Formula, Symmetry, Theory, Lowest zone-centre optic mode frequency (negative when imaginary) [1/cm]
tetragonal ordered Nb0.5Ta0.5, "P4/mmm, no. 123", GGA-PBEsol, 118.0